Calculated properties

Formula	Space group	System	Theory	CV at 298 K (harmonic, r²SCAN+U) [J/(mol K)]
FeCuO3	R-3	-	r2SCAN+U, harmonic, at constant volume	96.5
MoSrRa2O6	I4/m	-	r2SCAN+U, harmonic, at constant volume	209
W2V2O11	P-1	-	r2SCAN+U, harmonic, at constant volume	272
MgCu2O4	I41/a	element: Mg	r2SCAN+U, harmonic, at constant volume	129.5
GaCuNa2O4	P2/m	element: Ga	r2SCAN+U, harmonic, at constant volume	158.4
Fe5O8	P43212	element: Fe	r2SCAN+U, harmonic, at constant volume	248
Co4Cu3BiO12	Im-3	-	r2SCAN+U, harmonic, at constant volume	358
MnCd3O4	Pmn21	-	r2SCAN+U, harmonic, at constant volume	169.6
MoGa2O6	P42/mnm	-	r2SCAN+U+rVV10, harmonic, at constant volume	165.6
AlTiBO5	Pnnm	-	r2SCAN+U, harmonic, at constant volume	120.8